Simulation summary

| formula | space group | method | calculated band gap [eV] |
|---|---|---|---|
| tetragonal Zn2GeTe4 | No. 121 | G0W0 with spin-orbit coupling | 1.13 |